DFT results

tetragonal Na5CuO2S in P4/mmm; DFT (r2SCAN); unit cell volume (9 atoms) 165.4 Å³
α-quartz SiO2 in P3221; PBE+D4; unit cell volume 113.8 Å³; number of atoms in the cell 9
CaC6 in R-3m; DFT (r2SCAN); conventional cell volume (hexagonal axes) 217.2 Å³; number of atoms in the cell 21
tetragonal Li2EuSiSe4 in I-42m; DFT (r2SCAN); unit cell volume (16 atoms) 371.8 Å³; volume per atom 23.24 Å³
trigonal Al3N2P in P3m1; hybrid DFT (HSE06); unit cell volume 79.40 Å³; number of formula units Z 1
monoclinic Sc3SiSe2 in C2/c; DFT-PBEsol; conventional cell volume 474.6 Å³; number of formula units Z 4
monoclinic LiSbO3 (lithium metaantimonate) in C2/c; DFT (r2SCAN); unit cell volume (Z = 8) 463.2 Å³; volume per atom 11.58 Å³
tetragonal Li7O2Cl3 in I4/mmm; DFT-PBEsol; volume of the conventional unit cell (Z = 2) 295.6 Å³; volume per atom 12.32 Å³
TiTa2Nb2N5 in R3m; DFT (r2SCAN); unit cell volume (hexagonal axes) 313.7 Å³; number of atoms in the cell 30; volume per atom 10.46 Å³
trigonal RuCuF6 in P-31c; DFT (r2SCAN); volume of the conventional unit cell (Z = 2) 190.7 Å³
orthorhombic AlNbO4 (aluminium niobate) in Cmmm; MACE-MPA-0 (machine-learned potential); unit-cell volume 128.4 Å³; number of formula units Z 2; volume per atom 10.70 Å³
hexagonal Pt3Tl2 in P6_3/mmc; DFT (r2SCAN); volume of the unit cell 479.8 Å³; number of formula units Z 4
Hf2TaMoC4 in P63/mmc; DFT (r2SCAN); conventional cell volume 183.5 Å³; number of formula units Z 2; volume per atom 11.47 Å³
tetragonal CsAlH4 (cesium tetrahydroaluminate) in I4_1/amd; DFT (r2SCAN); volume of the conventional unit cell 456.2 Å³; number of atoms in the cell 24; volume per atom 19.01 Å³
Fe2AlB2 in Cmmm; DFT (r2SCAN); volume of the conventional unit cell 90.60 Å³; number of atoms in the cell 10
tetragonal Ga2PSb in I-42d; DFT (r2SCAN); unit cell volume (16 atoms) 386.0 Å³; volume per atom 24.13 Å³